First-principles data

Si5Ge3 [P-43m] was studied in Tersoff (force field), where its conventional cell volume equals 167.6 Å³ and its number of atoms in the cell equals 8. Within GGA-PBEsol, Ni2AgIn [Fm-3m] is found to have a conventional cell volume of 224.8 Å³ and a number of atoms in the cell of 16. Within Stillinger-Weber (force field), hexagonal ZnS is found to have a conventional cell volume (Z = 2) of 78.99 Å³. Within MACE-MPA-0 (machine-learned potential), Zr3SiO8 [P2/m] is found to have a conventional cell volume of 143.6 Å³ and a number of atoms in the cell of 12. NbBe2 [P63/mmc] was studied in r2SCAN+rVV10, where its conventional cell volume equals 138.1 Å³ and its number of formula units Z equals 4. Within r2SCAN meta-GGA, Ti3MoN5 [Pmma] is found to have a conventional cell volume of 369.4 Å³ and a number of atoms in the cell of 36. SiGe2N4 [I-42d] was studied in GGA-PBE, where its conventional cell volume (Z = 4) equals 307.4 Å³. Within SevenNet-0 (machine-learned potential), Ta2NbSi6 [C222] is found to have a conventional cell volume (18 atoms) of 264.9 Å³. Within r2SCAN+rVV10, stannite-type Cu2CdSnSe4 is found to have a conventional cell volume of 387.2 Å³ and a number of formula units Z of 2. Cu3Co2AlO6 [C2/m] was studied in r2SCAN+U, where its conventional cell volume (Z = 2) equals 236.6 Å³. Within MACE-MPA-0 (machine-learned potential), Al6TeO12 [R-3] is found to have a conventional cell volume (hexagonal axes, 57 atoms) of 532.7 Å³ and a volume per atom of 9.345 Å³. Within rev-vdW-DF2, Ge2SbGaS5 [P3m1] is found to have a conventional cell volume (Z = 1) of 186.7 Å³.